First-principles data

formula  symmetry  theory  remark  result
RbPrSe2  P6_3/mmc  GGA-PBE  4f moments left out  net magnetic moment 0.00 μB per formula unit
fluorite ZrO2  -  r²SCAN  -  total magnetic moment 0.00 μB per formula unit
CuF3  R-3c  r2SCAN+U+rVV10  -  magnetic moment 0.00 μB/formula unit
NaCaN4  I41/amd  r²SCAN  -  net magnetic moment 0.00 μB per formula unit
Ag5FeF8  R-3m  PBE+U  another spin order may be lower  total magnetic moment per formula unit 5.00 μB
bixbyite-type Sm2O3  -  GGA-PBEsol  4f moments left out  net moment per formula unit 0.00 μB
MnRhNiAl  Pmmm  r²SCAN  another spin order may be lower  net moment 4.81 μB/formula unit
PdTe  Fm-3m  r²SCAN  -  net moment per formula unit 0.00 μB